First-principles data

## Al0.875In0.125N/Ga0.75Al0.25N heterojunction, coherently strained to (0001)-oriented ZnO
HSE06 + spin-orbit coupling results
Ec(Al0.25Ga0.75N) - Ec(In0.125Al0.875N): -0.404 eV
calculated band gap Eg of Al0.875In0.125N: 4.152 eV
calculated band gap Eg of Ga0.75Al0.25N: 3.445 eV

## Hg0.3125Zn0.6875Te/Zn0.5625Mg0.4375Se0.125Te0.875 on GaSb(001)
HSE06 + spin-orbit coupling results
Ec(Zn0.5625Mg0.4375Se0.125Te0.875) - Ec(Hg0.3125Zn0.6875Te): 0.635 eV
Ev(Hg0.3125Zn0.6875Te) - Ev(Zn0.5625Mg0.4375Se0.125Te0.875): 0.569 eV
calculated band gap Eg of Hg0.3125Zn0.6875Te: 1.115 eV
calculated band gap Eg of Zn0.5625Mg0.4375Se0.125Te0.875: 2.320 eV

## In0.75Ga0.25As0.375P0.625/InAs0.375P0.625 on InP(110)
HSE06 + spin-orbit coupling results
Ec(InAs0.375P0.625) - Ec(In0.75Ga0.25As0.375P0.625): 0.004 eV
Ev(In0.75Ga0.25As0.375P0.625) - Ev(InAs0.375P0.625): -0.048 eV
calculated band gap Eg of In0.75Ga0.25As0.375P0.625: 1.021 eV
calculated band gap Eg of InAs0.375P0.625: 0.977 eV

## GaSb/In0.3125Ga0.6875Sb on GaSb(001)
HSE06 + spin-orbit coupling results
Ec(In0.3125Ga0.6875Sb) - Ec(GaSb): -0.116 eV
Ev(GaSb) - Ev(In0.3125Ga0.6875Sb): -0.122 eV
calculated band gap Eg of GaSb: 0.589 eV
calculated band gap Eg of In0.3125Ga0.6875Sb: 0.351 eV

## β-AlGaO3/β-AlIn0.25Ga0.75O3 on β-AlIn0.25Ga0.75O3(001)
a dielectric-dependent hybrid + spin-orbit coupling results
Ec(β-AlIn0.25Ga0.75O3) - Ec(β-AlGaO3): -0.399 eV
calculated band gap Eg of β-AlGaO3: 6.111 eV
calculated band gap Eg of β-AlIn0.25Ga0.75O3: 5.753 eV

## InP0.625As0.375/Al0.5In0.5As heterojunction, coherently strained to (001)-oriented InP
HSE06 + spin-orbit coupling results
Ec(In0.5Al0.5As) - Ec(InAs0.375P0.625): 0.403 eV
Ev(InAs0.375P0.625) - Ev(In0.5Al0.5As): 0.070 eV
calculated band gap Eg of InP0.625As0.375: 0.956 eV
calculated band gap Eg of Al0.5In0.5As: 1.429 eV

## LaGaO3/LaAl0.25Sc0.75O3 on LaGaO3(001)
a dielectric-dependent hybrid + spin-orbit coupling results
remark: this method failed a lab check: barrier for electrons
Ec(LaAl0.25Sc0.75O3) - Ec(LaGaO3): 0.638 eV

## GaAs/In0.0625Ga0.9375As0.875Sb0.125 on GaAs(110)
HSE06 + spin-orbit coupling results
Ec(In0.0625Ga0.9375As0.875Sb0.125) - Ec(GaAs): -0.053 eV
Ev(GaAs) - Ev(In0.0625Ga0.9375As0.875Sb0.125): -0.261 eV
calculated band gap Eg of GaAs: 1.304 eV
calculated band gap Eg of In0.0625Ga0.9375As0.875Sb0.125: 0.991 eV